Simulation summary

With HSE06+D3(BJ), we obtain for Ge₃S₃SeTe₂ in P31m, trigonal a volume of the unit cell of 194.9 Å³ and a number of formula units Z of 1.

With hybrid DFT (HSE06), we obtain for NbB₄ in C2/m, monoclinic a unit cell volume (Z = 2) of 89.91 Å³.

With r2SCAN+rVV10, we obtain for RbAg₂SbS₄ in P3₂21, trigonal a cell volume V (Z = 3) of 630.0 Å³.

With DFT-LDA, we obtain for Hf₂ZrC₃ in Immm, orthorhombic a volume of the unit cell (Z = 2) of 145.8 Å³.

With DFT (PBEsol), we obtain for Ag5H4F in R-3m a volume of the conventional unit cell (hexagonal axes, Z = 3) of 322.4 Å³ and a volume per atom of 10.75 Å³.

Calculations on AgIO₃ in P6₃, hexagonal with DFT (PBE) yield a cell volume V of 177.6 Å³ and a number of formula units Z of 2.

With hybrid DFT (HSE06), we obtain for K₄IBrCl₂F₄ in Amm2, orthorhombic a unit cell volume (Z = 2) of 608.1 Å³.

Calculations on K₂CrH₅ in P4/mmm, tetragonal with DFT (r2SCAN) yield a unit-cell volume (Z = 1) of 127.8 Å³.